Au2PdIn [P3m1]; DFT (PBEsol); basal-plane ρλ: 10.21 10⁻¹⁶ Ω m²; ρλ along the c-axis: 13.34 10⁻¹⁶ Ω m²; νH: 0.414; vL (polycrystal): 3.396 km s⁻¹; isotropic aggregate VS: 1.301 km s⁻¹; Debye characteristic temperature from elastic data: 169.2 K
Al (aluminium), ε_[001] = +2%, uniaxial; DFT (PBEsol); basal-plane ρλ: 5.134 10⁻¹⁶ Ω m²; ρλ along the c-axis: 4.906 10⁻¹⁶ Ω m²; E_strain: 1.640 meV/atom; tension-positive uniaxial stress: 1.777 GPa
Ta (tantalum metal) [Im-3m, cubic], (001) biaxial strain, ε = +2%; optB88-vdW; basal-plane ρλ: 4.392 10⁻¹⁶ Ω m²; ρλ along the c-axis: 3.971 10⁻¹⁶ Ω m²; E_strain: 8.986 meV/atom; ⟨σ∥⟩ (tension positive): 3.807 GPa
white tin (elemental tin), (001) biaxial strain, ε = +0.8%; r2SCAN meta-GGA; basal-plane ρλ: 8.274 10⁻¹⁶ Ω m²; ρλ along the c-axis: 9.600 10⁻¹⁶ Ω m²; ⟨σ∥⟩ (tension positive): 0.646 GPa
anti-NiAs-type niobium mononitride, at p = 8 GPa; DFT (PBEsol); basal-plane ρλ: 23.56 10⁻¹⁶ Ω m²; ρλ along the c-axis: 15.78 10⁻¹⁶ Ω m²
Cu2RhPt [I4/mmm], on the lattice of Ru2RhPt; DFT (PBEsol); basal-plane ρλ: 6.043 10⁻¹⁶ Ω m²; ρλ along the c-axis: 7.855 10⁻¹⁶ Ω m²
rock-salt niobium(IV) carbide, under biaxial strain of +1.6% in the (111) plane, other dimensions fixed; DFT (PBEsol); basal-plane ρλ: 7.331 10⁻¹⁶ Ω m²; ρλ along the c-axis: 7.099 10⁻¹⁶ Ω m²; E_strain: 12.86 meV/atom; ⟨σ∥⟩ (tension positive): 11.25 GPa
TiN (titanium mononitride), ε_[111] = +2.4%, uniaxial; optB88-vdW; basal-plane ρλ: 5.973 10⁻¹⁶ Ω m²; ρλ along the c-axis: 6.444 10⁻¹⁶ Ω m²; E_strain: 6.553 meV/atom; tension-positive uniaxial stress: 9.546 GPa
hcp elemental silver, under biaxial strain of +1% in the (0001) plane, other dimensions fixed; DFT (PBE); basal-plane ρλ: 8.606 10⁻¹⁶ Ω m²; ρλ along the c-axis: 9.002 10⁻¹⁶ Ω m²; ⟨σ∥⟩ (tension positive): 1.964 GPa
omega-phase titanium; AM05; basal-plane ρλ: 13.26 10⁻¹⁶ Ω m²; ρλ along the c-axis: 14.60 10⁻¹⁶ Ω m²; energy with respect to the hexagonal close-packed structure: -15.63 meV/atom
hexagonal close-packed osmium; DFT-LDA; basal-plane ρλ: 6.311 10⁻¹⁶ Ω m²; ρλ along the c-axis: 4.313 10⁻¹⁶ Ω m²
body-centered cubic elemental rubidium, (111) biaxial strain, ε = +2.4%; DFT (PBE); basal-plane ρλ: 25.41 10⁻¹⁶ Ω m²; ρλ along the c-axis: 25.47 10⁻¹⁶ Ω m²
hcp Sc [P63/mmc], -1.5% uniaxial strain along [0001]; r2SCAN meta-GGA; basal-plane ρλ: 14.55 10⁻¹⁶ Ω m²; ρλ along the c-axis: 5.170 10⁻¹⁶ Ω m²; E_strain: 1.534 meV/atom; tension-positive uniaxial stress: -1.353 GPa
Hf2Pd [I4/mmm, tetragonal]; DFT (PBEsol); basal-plane ρλ: 12.13 10⁻¹⁶ Ω m²; ρλ along the c-axis: 12.28 10⁻¹⁶ Ω m²
NiCoSi2 [P4/mmm, tetragonal]; r2SCAN meta-GGA; basal-plane ρλ: 8.629 10⁻¹⁶ Ω m²; ρλ along the c-axis: 11.18 10⁻¹⁶ Ω m²
B2 YZn, ε_[001] = -1.5%, uniaxial; DFT (PBEsol); basal-plane ρλ: 10.21 10⁻¹⁶ Ω m²; ρλ along the c-axis: 10.38 10⁻¹⁶ Ω m²; E_strain: 0.733 meV/atom; tension-positive uniaxial stress: -0.772 GPa